Computed values

GaMg$_2$Si in #11 by r2SCAN meta-GGA → unit-cell volume (8 atoms) 153.5 Å³
CaSrS$_2$ in #123 by DFT (PBEsol) → unit-cell volume 98.32 Å³, number of formula units Z 1, volume per atom 24.58 Å³